HSE predicts that Zn substituting for Fe in NbFe2 [Fd-3m] (1 in 16) has a mean density of states in a window of roughly ±0.4 eV centred on E<sub>F</sub> of 0.653 states/eV per atom, a spin polarization near the Fermi level of 33.79 % and a maximum local spin moment of 2.823 μ_B.
HSE gives holes in PrAlO3 [Pm-3m] a highest power factor normalised by the relaxation time at 300 K of 15 ×10¹⁰ W/(m K² s), a highest power factor normalised by the relaxation time at 600 K of 46 ×10¹⁰ W/(m K² s) and a highest power factor normalised by the relaxation time at 900 K of 79 ×10¹⁰ W/(m K² s).
HSE gives ZrAu [P4/nmm] (remark: without LO-TO splitting) an ω<sub>max</sub>(Γ) of 220 cm^-1.
r²SCAN gives Ca4ScZn5 [P4/mmm] a L* of 75, a CIE a* of -2, a b* of -3 and a CIELAB chroma C* of 4.
r²SCAN predicts that the point defect He<sub>i</sub> in MgZr<sub>2</sub>N [R-3m] has a He–host binding energy for a single guest atom of -1.77 eV, a relaxation volume of one He interstitial of 5.2 Å3 and a total magnetic moment of the cell with one extra He atom relative to the pristine cell of 0.00 μ_B.
r²SCAN gives PtAu<sub>15</sub> [P-6m2] a heat of formation of 0.01 eV atom⁻¹.
r2SCAN+rVV10 gives Ba2SnSbTe5 [Cmc21] a n(Ba 5p) per atom summed over filled states of 6.0, an E<sub>F</sub>-referenced center of mass of the occupied Ba 5p partial DOS of -14.14 eV, a n(Sn 5s) per atom summed over filled states of 1.6, an E<sub>F</sub>-referenced center of mass of the occupied Sn 5s partial DOS of -7.80 eV, a n(Sn 5p) per atom summed over filled states of 2.2 and a n(Sb 5s) per atom summed over filled states of 1.9.
r2SCAN+rVV10 predicts that AgVICl<sub>6</sub> [P1] has an electron effective mass m<sub>e</sub>* at 18° to [11−1] of 7.0 m₀ and an electron effective mass m<sub>e</sub>* at 22° to [1−11] of 10 m₀.
r²SCAN predicts that CuSnIrS4 [Imma] has a convex hull distance ΔE<sub>hull</sub> of 0.0 meV atom⁻¹, an energy of cohesion of 4.28 eV atom⁻¹, a mass density of 6.34 g/cm^3 and a spin-orbit-corrected formation energy per atom of -0.550 eV atom⁻¹.
WC predicts that KLaRu<sub>2</sub>O<sub>6</sub> [P4/mmm] (remark: doubtful) has a net spin moment of 0.00 μB per atom.
HSE06 with spin–orbit coupling gives electrons in Gd2S3-type Y2O3 [Pnma] an absolute Seebeck coefficient S(T = 600 K) at doping level N = 1e+18 cm⁻³ of -530 μV/K, an absolute Seebeck coefficient S(T = 600 K) at doping level N = 1e+19 cm⁻³ of -334 μV/K, an absolute Seebeck coefficient S(T = 600 K) at doping level N = 1e+20 cm⁻³ of -152 μV/K and an absolute Seebeck coefficient S(T = 600 K) at doping level N = 1e+21 cm⁻³ of -39 μV/K.
r2SCAN+rVV10 gives NH<sub>4</sub>Ga(NH<sub>3</sub>)F<sub>4</sub> [C2/m] a band gap pressure coefficient of 45.1 meV/GPa, a computed ∂E<sub>g</sub>/∂(ln V) of -1.36 eV, a computed slope of the minimum direct gap vs. ln(V/V<sub>0</sub>) of -1.74 eV and a B of 30.3 GPa.
r²SCAN predicts that Ag<sub>2</sub>AlBSe<sub>4</sub> [I-4] (remark: signs depend on the cell's orientation) has a Pockels coefficient r<sub>41</sub> of -2.13 pm/V, a Pockels coefficient r<sub>63</sub> of -1.62 pm/V, a Pockels coefficient r<sub>51</sub> of 0.83 pm/V and a Pockels coefficient r<sub>13</sub> of 0.54 pm/V.
r²SCAN gives Ca<sub>2</sub>CdPBi [Cmc2<sub>1</sub>] a harmonic average of the effective mass of holes over crystal directions of 0.149 m₀.
r2SCAN+rVV10 shifted to the HSE06 gap gives C14H12BF2NO2 [Cc] a computed optical absorption onset relative to E<sub>g</sub> of 0.01 eV, a direct optical absorption onset E<sub>onset</sub> at 10 μm⁻¹ of 2.98 eV, an absorption coefficient at 589 nm from direct transitions of 0.00 per μm and a theoretical maximum power conversion efficiency of a 0.5 μm thick solar cell from direct absorption of 4.1 %.
HSE predicts that the TlPbI<sub>3</sub>(010) surface [Cmcm] (outermost layer a half layer of Tl, subsurface 2 I, from the bulk band edges) has a VBM depth below vacuum of 5.71 eV.
LDA predicts that Fe<sub>3</sub>Si<sub>4</sub> [C2/m] (spins alternating (010) planes) has a net spin moment of 0.00 μB per atom.
r²SCAN predicts that RhAu2Zn [P4/mmm] has a bulk elastic modulus of 173 GPa.
GGA-PBEsol gives AgCuIn [I4mm] a unit-cell edge length a of 3.318 Å, a c-axis lattice parameter of 8.975 Å, a mass density of 9.620 g/cm^3 and an average nearest-neighbor distance of 2.728 Å.
r2SCAN with HSE06 band edges predicts that the point defect V<sub>Zn</sub> in ordoñezite (ZnSb<sub>2</sub>O<sub>6</sub>) (remark: further charges may be stable) has an E(−/2−) - E<sub>VBM</sub> of 1.24 eV and an E<sub>CBM</sub> - E(−/2−) of 1.52 eV.
r²SCAN predicts that Mg<sub>2</sub>Rh<sub>5</sub>GaB<sub>2</sub> [P4/mbm] has a bulk elastic modulus of 200 GPa.
r2SCAN with HSE06 band edges gives Sb on Ge's site in Be2SnGeP4 [I-4] (in the growth that favours it most) (remark: further charges may be stable) a defect formation energy at the valence band maximum (q = +1) of 0.36 eV and a defect formation energy at the valence band maximum (q = 0) of 1.67 eV.
r²SCAN predicts that K2CaMgF6 [P4/mmm] has an energy separation between the two highest valence bands of 0.00 eV.
r²SCAN predicts that MgAlB<sub>14</sub> [Imma] has a D(E<sub>F</sub>) of 0.073 per eV per atom.
r²SCAN gives Ca<sub>3</sub>ZnGa<sub>3</sub> [C2/m] a n(Zn 3d) per atom summed over filled states of 10, an E<sub>F</sub>-referenced center of mass of the occupied Zn 3d partial DOS of -7.28 eV, a n(Ga 4s) per atom summed over filled states of 1.4, an E<sub>F</sub>-referenced center of mass of the occupied Ga 4s partial DOS of -6.02 eV, a n(Ga 4p) per atom summed over filled states of 3.1 and an E<sub>F</sub>-referenced center of mass of the occupied Ga 4p partial DOS of -1.72 eV.
r²SCAN gives ordered Ba<sub>0.375</sub>Ca<sub>0.625</sub> [Cmmm] a single-crystal elastic constant C11 of 17.4 GPa, a single-crystal elastic constant C12 of 9.9 GPa, a single-crystal elastic constant C13 of 12.5 GPa, a single-crystal elastic constant C22 of 17.9 GPa, a single-crystal elastic constant C23 of 12.5 GPa and a single-crystal elastic constant C33 of 12.1 GPa.
r2SCAN+rVV10 predicts that Ba4Se3S [Cmmm] has an electron band mass of 0.43 m₀.
r2SCAN with spin–orbit coupling gives MnCoSi [P-62m] a μ<sub>orb</sub> of Co (spins ∥ a) of 0.040 μ_B.
HSEsol predicts that an atomically thin sheet of HfSnSe<sub>4</sub> [P2<sub>1</sub>/m] (2 layers) has a surface electron affinity of 5.12 eV.
r2SCAN+rVV10 with HSE06 band edges predicts that the Cu (111)–CaMoO<sub>4</sub> (001) interface has an n-type barrier height of 0.62 eV.
r²SCAN gives Mg4Ru2GeSi [P-6m2] a heat of formation of -0.30 eV atom⁻¹.
r²SCAN predicts that Ta3W [Cmmm] has a NN Ta–W separation of 2.76 Å and a closest Ta–Ta contact distance of 2.84 Å.